Computed values

Q: What does DFT (r2SCAN) give for Ge1 In2 N4 Zn1 (space group Pc)?
A: The unit cell volume (16 atoms) is 213.1 Å³.

Task: estimate the PET-OMAD-S (machine-learned potential) result for Cd1 Mg1 O6 W2 (space group Pmn2₁).
Answer: unit cell volume (20 atoms) 215.6 Å³

Task: estimate the DFT (r2SCAN) result for Zn5InTe6 (space group R3m).
Answer: unit cell volume (hexagonal axes, Z = 6) 2093 Å³ and volume per atom 29.07 Å³

Task: estimate the mBEEF result for LiAuCl2 (space group R-3m).
Answer: unit cell volume (hexagonal axes, Z = 3) 269.6 Å³

Q: What does DFT (PBEsol) give for Sr2PbO4 (space group I4/mmm)?
A: The unit cell volume is 225.8 Å³ and the number of atoms in the cell is 14.

Q: What does PET-OMat-S (machine-learned potential) give for Pb4SnSSe4 (space group I4/m)?
A: The unit cell volume is 580.7 Å³ and the number of formula units Z is 2.

Q: What does DFT-LDA give for Al1 Ga1 N1 Sb1 (space group P-4m2)?
A: The unit cell volume is 143.2 Å³ and the number of atoms in the cell is 8.

Task: estimate the HISS result for Fe1 La1 O3 (space group Imma) (remark: doubtful).
Answer: unit cell volume (20 atoms) 241.2 Å³ and volume per atom 12.06 Å³

Task: estimate the DFT (r2SCAN) result for B6 La1 (space group Pm-3m).
Answer: unit cell volume 71.61 Å³, number of formula units Z 1 and volume per atom 10.23 Å³

Q: What does DFT (PBEsol) give for Ge1 In4 Sb2 Se1 (space group I-42m)?
A: The unit cell volume is 511.4 Å³ and the number of formula units Z is 2.

Q: What does revTPSS give for Ga13 Rh4 (space group C2/m)?
A: The unit cell volume (102 atoms) is 1598 Å³.

Task: estimate the DFT (PBE) result for Cd3 S2 Se2 Zn1 (space group Cm).
Answer: unit cell volume 419.2 Å³ and number of formula units Z 2